Simulation summary

## Sn3C2Si3 (space group P3m1)
PET-OMat-S (machine-learned potential) results
volume of the conventional unit cell: 148.0 Å³
number of formula units Z: 1
volume per atom: 18.51 Å³

## Ba2AlTaO6 (space group P4/mmm)
PET-OMat-S (machine-learned potential) results
cell volume (Z = 1): 132.4 Å³